r²SCAN gives Ta4Ti5 in #139 a conventional cell volume of 315.9 Å³ and a number of atoms in the cell of 18.
HSE12s gives SrCaAsI in R3m a volume of the unit cell (hexagonal axes, Z = 3) of 403.9 Å³.
r²SCAN gives Ba3Sc2WO9 in #164 a conventional cell volume of 210.0 Å³ and a number of atoms in the cell of 15.
r2SCAN+SOC gives Sr2PtIn3Ga4 in #115 a cell volume V (10 atoms) of 233.0 Å³.
r²SCAN predicts that V5MoGeSi in #25 has a unit cell volume of 106.6 Å³ and a number of atoms in the cell of 8.
PBE+D3 predicts that Zn2TeSe in #5 has a unit cell volume of 206.5 Å³, a number of formula units Z of 2 and a volume per atom of 25.81 Å³.
r²SCAN gives W2AlInO8 in C2/c a volume of the unit cell of 533.3 Å³ and a number of atoms in the cell of 48.
HSE06+D3 gives tin selenohypodiphosphate (Sn2P2Se6) in #148 a unit cell volume (hexagonal axes) of 772.8 Å³ and a number of formula units Z of 3.
LDA gives Rb3KH4 in #221 a unit cell volume of 187.0 Å³, a number of formula units Z of 1 and a volume per atom of 23.38 Å³.
HSE06 predicts that Gd3ZrO5N in #36 has a cell volume V (Z = 4) of 596.4 Å³.
PBEsol gives BaCdGeS4 in #40 a volume of the conventional unit cell (Z = 4) of 727.2 Å³.
r2SCAN+U+rVV10 gives CsWH2Cl8 in P-1 a unit cell volume (Z = 1) of 296.6 Å³ and a volume per atom of 24.72 Å³.
r2SCAN+SOC gives Na2TiN2 in P-3m1 a unit cell volume (Z = 1) of 74.86 Å³ and a volume per atom of 14.97 Å³.
PET-OMat-S (machine-learned potential) predicts that TiWN2 in #166 has a cell volume (hexagonal axes, Z = 3) of 119.4 Å³ and a volume per atom of 9.950 Å³.
PBEsol gives A15 Cr3Rh a cell volume V of 95.51 Å³, a number of formula units Z of 2 and a volume per atom of 11.94 Å³.
r²SCAN gives CoPt2Si6 in #164 a volume of the unit cell (Z = 1) of 132.5 Å³ and a volume per atom of 14.73 Å³.